{"compound": "Sr2AlTaO6 (strontium aluminum tantalate)", "space_group": "No. 123", "system": "initial symmetry P4/mmm, configuration 2", "method": "RPA@r2SCAN", "formation energy from the elements [eV atom⁻¹]": -3.33}
{"compound": "Pd2ZrSrSb2", "space_group": "No. 164", "method": "r2SCAN", "Fermi-level density of states [per eV per atom]": 0.48}
{"compound": "AgRhSnS4", "space_group": "Imma", "system": "at 300 K", "method": "r2SCAN", "percentage ratio of third-order to harmonic forces under classical thermal sampling": 16, "percentage contribution of four-phonon processes to the scattering of heat-carrying phonons": 8, "percentage of κ_lat carried by phonon coherences": 3}
{"compound": "CdZnSeTe", "space_group": "R3m", "method": "GW (G0W0@HSE06)", "calculated E_gap [eV]": 1.15}